First-principles data

Compound & Symmetry & Functional & Remark & Result \\
\hline
Rb$_2$Te$_2$ & Pbam & HSE06 & - & theoretical E$_g$ (direct) 1.74 eV \\
amorphous Si$_{0.08}$As$_{0.27}$Se$_{0.65}$ & - & r2SCAN with HSE06's shift & a learned potential made the glass & refractive index at 1550 nm 2.618 \\